First-principles data

Mg30FeAlO32 (P4/mmm, No. 123) by r2SCAN+U → E_above_hull 40 meV atom⁻¹, ρ_calc 3.70 g cm⁻³
InSn2Te4 (I-42d) by r2SCAN+rVV10 (remark: metallic, and in good metals electrons carry most of the heat) → bulk modulus divided by modulus of rigidity 1.67, compressional wave velocity 2.93 km/s, transverse elastic wave velocity vt 1.69 km/s, average acoustic velocity 1.88 km/s, ΘD 173 K, κL,min 0.34 W/m-K